DFT results

Zr4SSe6Te (space group Pm, #6)
functional: PBE+D3(BJ)
conventional cell volume (12 atoms): 296.5 Å³